We ran HSE06 under pressure (with r2SCAN's cells and pressures) on Ta2SbO6F (space group Imma, #74) and found that its derivative of the minimum direct HSE06 bandgap with respect to ln V is -2.69 eV.